Computed values

r²SCAN run on PdGeSbO6 (C2/c, monoclinic) finished: elastic modulus c46 = -11.5 GPa
r²SCAN run on TaFeRhPt (Pmmm) finished: elastic modulus c44 = 153 GPa, elastic modulus c55 = 200 GPa, elastic modulus c66 = 151 GPa